## SrThBr6 (Pmma), electron trapped by its own lattice distortion
r²SCAN+rVV10 results
self-trapping energy: 0.39 eV
energy level below the conduction band minimum: 0.89 eV
lattice distortion energy: 0.50 eV